Computed values

Formula  Symmetry  System  Theory  Remark  Result
K$_{4}$Ca$_{4}$BiAs$_{3}$  No. 107  -  r2SCAN  -  atomic volume 35 Å³ per atom
Pd$_{7}$Pb  No. 139  -  r2SCAN  -  mass per unit volume 12.47 g/cm^3; mean NN distance 2.785 Å; a 4.009 Å; c 15.78 Å; average nearest-neighbor distance at the 12-coordinate Pb site 2.844 Å
Y2VB6  P6/mmm  -  r2SCAN  -  ratio of absorption cross-section to particle volume for a small sphere suspended in water at wavelengths of 400 to 700 nm 14 μm²/μm³; ratio of absorption cross-section to particle volume for a small sphere suspended in water at wavelengths of 700 to 1350 nm 4.8 μm²/μm³
InTaF3  R-3  -  r2SCAN  -  mass per unit volume 6.77 g/cm^3; formation energy ΔE$_{cp}$ relative to the most competing phases 109 meV per atom; cohesive energy (E$_{coh}$) 5.00 eV per atom; DOS(E$_{F}$) 0.02 per eV per atom
La2Zr2O5Se2  I4/mmm  -  r2SCAN  -  electron occupation of the 2p subshell per oxygen atom 4.9; barycentre of the filled part of the O 2p band referenced to the valence band edge E$_{v}$ -3.83 eV; electron occupation of the 4p subshell per selenium atom 4.6; barycentre of the filled part of the Se 4p band referenced to the valence band edge E$_{v}$ -1.48 eV
Na$_{4}$Ni$_{3}$MnO$_{8}$  No. 12  -  r²SCAN+U  -  magnetic moment on the manganese atom 2.67 μ_B
La$_{2}$Cu$_{2}$I  No. 187  -  v2-sregTM  -  N(E) within ~0.2 eV of E$_{F}$ 0.747 states/eV per atom
C14 SrMg$_{2}$  -  -  r2SCAN  -  elastic tensor component C$_{11}$ 52.9 GPa; elastic tensor component C$_{12}$ 17.1 GPa; elastic tensor component C$_{13}$ 11.4 GPa; elastic tensor component C$_{33}$ 59.1 GPa; elastic tensor component C$_{44}$ 14.9 GPa
TiCrMo2C2N2  P-3m1  2 + 2 superlattice  PET-OMat-S (machine-learned potential)  -  atomic volume 10 Å³ per atom
C$_{16}$H$_{16}$BClFeO$_{3}$  No. 2  -  r²SCAN+rVV10 shifted to the HSE06 gap  -  direct absorption onset at α = 1 μm⁻¹ 5.03 eV; calculated absorption threshold measured from the band-gap energy 0.02 eV; direct absorption onset at α = 10 μm⁻¹ 5.26 eV; α$_{direct}$ at λ = 589 nm 0.00 per μm; ideal PCE at 0.5 μm absorber thickness (direct transitions only) 0.0 %
glassy B:H (20 at.% H, mass density 1.748 g cm⁻³)  -  -  r²SCAN+rVV10  a learned potential made the glass; the alloy has partly unmixed  Cahill-Watson-Pohl minimum thermal conductivity at T = 300 K 1.8 W m⁻¹ K⁻¹; glass-limit thermal conductivity from Cahill's formula for T ≫ Θ$_{D}$ 3.0 W m⁻¹ K⁻¹; v$_{L}$ 9.97 km s⁻¹; shear wave velocity 6.22 km s⁻¹
Si2B7P7  R3m  (20-25) surface  r2SCAN  may be polar  surface formation energy 1.9 J/m²
InOF  No. 70  conduction electrons  r²SCAN with spin–orbit coupling  -  max. power factor/τ (T = 300 K) 2.1 ×10¹⁰ W/(m K² s); max. power factor/τ (T = 600 K) 5.9 ×10¹⁰ W/(m K² s); max. power factor/τ (T = 900 K) 11 ×10¹⁰ W/(m K² s)
monoclinic KPb2UCl8  P2/m, no. 10  -  r²SCAN+U  -  m*$_{DOS}$ (electrons) 1.1 m₀; CB effective density of states at 300 K 3e+19 per cm³; splitting between the lowest CB and the next like-spin CB 0.43 eV; energy of the opposite-spin conduction band minimum above the CBM 0.02 eV; effective hole mass for density of states calculations 20 m₀; effective density of states in the valence band at 300 K 2.2e+21 per cm³
Sc6Sn2O  Fm-3m  -  r2SCAN  -  electron occupation of the 2p subshell per oxygen atom 5.0; band center ε_2p − E$_{F}$ of occupied O states -6.82 eV
TiSi2C3  I-4m2  +0.75% uniaxial strain along [001]  HSE06  -  calculated E$_{gap}$ 1.7 eV
Y$_{4}$Mg$_{3}$In  No. 166  -  r2SCAN  -  (1/ρ)(dρ/dT) at 300 K 0.36 % per K; electrical resistivity at 77 K 8.4 μΩ-cm; 8 nm wire resistivity at 300 K along the best of three axes 69 μΩ-cm; electronic mean free path λ at T = 300 K weighted by contribution to the current 4.5 nm; transport relaxation time τ$_{tr}$ (Drude model, 300 K) 13 fs; κ$_{el}$ at 300 K from the Wiedemann–Franz relation 15 W m⁻¹ K⁻¹
TiSnO$_{4}$  No. 8  -  r2SCAN  -  bandgap pressure coefficient α$_{P}$ 3.8 meV/GPa; calculated change in band gap per unit volumetric strain -0.74 eV; calculated derivative of the smallest direct gap with respect to ln V -0.74 eV; bulk modulus −V(∂P/∂V) 192 GPa
Pt$_{2}$Pd$_{2}$Co$_{5}$  No. 12  -  EAM (force field)  without LO-TO splitting  top zone-centre optical mode 252 cm^-1
Cd$_{2}$LaZn$_{3}$  No. 191  -  PBEsol  -  formation enthalpy -0.2 eV per atom
AuPt$_{2}$Zn  No. 119  -2% (001) biaxial strain  PBEsol  -  min. optical phonon freq. at Γ (imag. as negative) 89.24 cm^-1
GaB$_{2}$NAs$_{2}$  No. 156  -  PET-OMAD-S (machine-learned potential)  -  formation enthalpy -0.2 eV per atom
Na$_{3}$Tl(TeO$_{3}$)$_{2}$  No. 147  -  r2SCAN  -  E_above_hull 54 meV per atom; cohesive energy (E$_{coh}$) 3.66 eV per atom; mass per unit volume 4.99 g/cm^3; ΔE$_{f}$ with SOC -1.391 eV per atom
La2CoRh3Pt6  C2/m  -  SevenNet-0 (machine-learned potential)  not the ground state  atomic volume 18 Å³ per atom